Computed values

We ran r2SCAN on MgZnS2 (space group Pmc21) (remark: signs depend on the cell's orientation) and found that its second-order nonlinear coefficient d33 is 3.56 pm/V, its second-order nonlinear coefficient d32 is -1.89 pm/V and its second-order nonlinear coefficient d31 is -1.64 pm/V.
We ran r2SCAN on PbO (space group Aem2) (remark: signs depend on the cell's orientation) and found that its second-order nonlinear coefficient d32 is -11.0 pm/V, its second-order nonlinear coefficient d31 is -5.63 pm/V and its second-order nonlinear coefficient d33 is 4.26 pm/V.
When Cu3TaTe4 (space group P-43m) is calculated with r2SCAN (remark: signs depend on the cell's orientation), the second-order nonlinear coefficient d14 is -27.1 pm/V.
We ran r2SCAN on Sr2ScAlS5 (space group Cmc21) (remark: signs depend on the cell's orientation) and found that its second-order nonlinear coefficient d32 is 3.67 pm/V, its second-order nonlinear coefficient d31 is -3.41 pm/V and its second-order nonlinear coefficient d33 is 1.70 pm/V.